Crystal & Symmetry & Theory & Result \\
\hline
Au2 Bi4 Rh1 & C2/m & r2SCAN+rVV10 & states at the Fermi level per eV per atom of its element (Rh 4d) 0.55; states at the Fermi level per eV per atom of its element (Au 5d) 0.098; states at the Fermi level per eV per atom of its element (Bi 6s) 0.040; states at the Fermi level per eV per atom of its element (Bi 6p) 0.53 \\
Al3 Ba4 Ge1 & Pmm2 & r2SCAN & states at the Fermi level per eV per atom of its element (Ba 5d) 0.30; states at the Fermi level per eV per atom of its element (Al 3p) 0.31; states at the Fermi level per eV per atom of its element (Ge 4s) 0.004; states at the Fermi level per eV per atom of its element (Ge 4p) 0.11 \\
Ba3 Ga2 Pd2 & Immm & r2SCAN & states at the Fermi level per eV per atom of its element (Ba 5d) 0.51; states at the Fermi level per eV per atom of its element (Pd 4d) 0.14; states at the Fermi level per eV per atom of its element (Ga 4s) 0.038; states at the Fermi level per eV per atom of its element (Ga 4p) 0.54 \\
Ga2 In1 Sn2 & P4/mbm & r2SCAN & states at the Fermi level per eV per atom of its element (In 5s) 0.15; states at the Fermi level per eV per atom of its element (In 5p) 0.41; states at the Fermi level per eV per atom of its element (Ga 4s) 0.12; states at the Fermi level per eV per atom of its element (Ga 4p) 0.34; states at the Fermi level per eV per atom of its element (Sn 5s) 0.099; states at the Fermi level per eV per atom of its element (Sn 5p) 0.42 \\
Cu2 Ir1 & P-3m1 & r2SCAN & states at the Fermi level per eV per atom of its element (Ir 5d) 1.34; states at the Fermi level per eV per atom of its element (Cu 3d) 0.17 \\
Ba1 Ca2 O5 Pd1 & Immm & r2SCAN & states at the Fermi level per eV per atom of its element (Ba 5d) 0.003; states at the Fermi level per eV per atom of its element (Ca 3d) 0.006; states at the Fermi level per eV per atom of its element (Pd 4d) 0.19; states at the Fermi level per eV per atom of its element (O 2p) 0.056 \\
S3 Ti2 & C2/c & r2SCAN & states at the Fermi level per eV per atom of its element (Ti 3d) 1.18; states at the Fermi level per eV per atom of its element (S 3p) 0.11 \\
YNiIn & P-62m & r2SCAN & states at the Fermi level per eV per atom of its element (Y 4d) 1.03; states at the Fermi level per eV per atom of its element (Ni 3d) 0.55; states at the Fermi level per eV per atom of its element (In 5s) 0.027; states at the Fermi level per eV per atom of its element (In 5p) 0.80 \\
ordered YAu2In0.5Al1.5 & P-4m2 & r2SCAN & states at the Fermi level per eV per atom of its element (Y 4d) 0.92; states at the Fermi level per eV per atom of its element (Au 5d) 0.10; states at the Fermi level per eV per atom of its element (In 5s) 0.030; states at the Fermi level per eV per atom of its element (In 5p) 0.32; states at the Fermi level per eV per atom of its element (Al 3p) 0.43 \\
Ba2 Mn1 Nb1 S6 & Fm-3m & r2SCAN & states at the Fermi level per eV per atom of its element (Ba 5d) 0.026; states at the Fermi level per eV per atom of its element (Mn 3d) 0.37; states at the Fermi level per eV per atom of its element (Nb 4d) 0.10; states at the Fermi level per eV per atom of its element (S 3p) 0.38 \\
Ni2 Zn1 Zr1 & P63/mmc & r2SCAN & states at the Fermi level per eV per atom of its element (Zr 4d) 0.79; states at the Fermi level per eV per atom of its element (Ni 3d) 0.37; states at the Fermi level per eV per atom of its element (Zn 3d) 0.015 \\
Ba2 Mg3 Si4 & C2/m & r2SCAN & states at the Fermi level per eV per atom of its element (Ba 5d) 0.35; states at the Fermi level per eV per atom of its element (Si 3p) 0.12 \\